Calculated properties

SrMg2Sn2O7 [I4/mmm] was studied in r2SCAN meta-GGA, where its conventional cell volume (Z = 2) equals 289.2 Å³. Within HSE06 hybrid DFT, BaMg2Ga2N4 [Cm] is found to have a conventional cell volume of 239.4 Å³ and a number of atoms in the cell of 18. Within rVV10, MoWTe4 [C2/m] is found to have a conventional cell volume of 638.6 Å³ and a number of formula units Z of 4. Within PET-OMat-S (machine-learned potential), GaSb [R-3m] is found to have a conventional cell volume (hexagonal axes) of 365.3 Å³ and a number of formula units Z of 6.